formula & space group & theory & calculated band gap [eV] \\
\hline
Nb4N5 & P-6m2 & r2SCAN meta-GGA & 0.0 \\
monoclinic PdPo$_{7}$O$_{16}$ & C2, #5 & HSE06 hybrid DFT & 2.3 \\